Computed values

| Crystal | Symmetry | Method | Unit cell volume (6 atoms) [Å³] |
|---|---|---|---|
| CrMoTa4 | P4/mmm | DFT-r2SCAN | 98.82 |